DFT results

- Ga2Al5P7 in R3m: PBEsol unit cell volume (hexagonal axes, Z = 3) 855.3 Å³
- triclinic strontium bismuth oxide (Sr₅Bi₃O₁₂) in No. 2: r²SCAN unit cell volume (Z = 1) 309.0 Å³
- MgScNi in I4mm: LDA volume of the unit cell 101.4 Å³, number of formula units Z 2
- rhombohedral NaNbO₃ in No. 161: PBEsol unit cell volume (hexagonal axes, 30 atoms) 357.9 Å³
- monoclinic Mo₃S₄Se₂ in No. 8: HSE06+D3 unit-cell volume 332.3 Å³, number of formula units Z 2, volume per atom 18.46 Å³
- body-centered cubic W: r²SCAN volume of the unit cell (2 atoms) 31.94 Å³
- orthorhombic Al₄NP₂As in No. 38: PBEsol unit cell volume (Z = 2) 288.3 Å³
- TiMoSi2 in P-6m2: WC conventional cell volume (4 atoms) 58.58 Å³
- Ca3Rh4Ge13 in Pm-3n: r²SCAN unit cell volume (40 atoms) 734.4 Å³
- trigonal Al₆P₃As₂Sb in No. 156: PBEsol unit-cell volume (Z = 1) 271.3 Å³, volume per atom 22.61 Å³
- monoclinic MgGeO₃ in No. 8: PET-OMat-S+D3(BJ) (machine-learned potential) cell volume 218.6 Å³, number of atoms in the cell 20
- trigonal InBP₂ in No. 156: PBE unit cell volume 74.67 Å³, number of formula units Z 1
- LaCuSb in P-6m2: r²SCAN volume of the conventional unit cell (3 atoms) 74.69 Å³
- monoclinic Ge₅SSeTe₃ in No. 8: r²SCAN cell volume V 518.8 Å³, number of formula units Z 2, volume per atom 25.94 Å³
- monoclinic hafnium chloride (HfCl₄) in No. 13: PET-MAD-S 1.6+D3(BJ) (machine-learned potential) unit cell volume 272.1 Å³, number of atoms in the cell 10
- monoclinic barium zinc cadmium arsenide (Ba₄ZnCdAs₄) in No. 8: PBEsol unit cell volume (20 atoms) 611.7 Å³